Calculated properties

1. CsBrO4 (I41/amd): r2SCAN cell volume 485.8 Å³, number of formula units Z 4
2. Mg8Ir2MnCu (P422): MS-B86bl (remark: not the ground state) cell volume 226.3 Å³, number of atoms in the cell 12
3. Ba3SrZr2S4Te4 (Amm2): r2SCAN cell volume 880.3 Å³, number of atoms in the cell 28
4. NaCaPd6 (P63/mmc): r2SCAN cell volume 264.0 Å³, number of formula units Z 2